DFT results

| compound | space group | functional | remark | result |
|---|---|---|---|---|
| melt-quenched amorphous Ta11Te20.5O68.5 | - | r2SCAN+rVV10 | a learned potential made the glass | glass-limit thermal conductivity at 300 K from Cahill's formula 0.63 W/(m K); high-temperature amorphous limit of thermal conductivity (Cahill–Pohl) 0.66 W/(m K); P-wave velocity VP 3.40 km/s; shear sound velocity 1.93 km/s |
| Sc5PdPt2 | No. 55 | DFT-r2SCAN | - | DOS at the Fermi level (SOC included) 0.68 per eV per atom |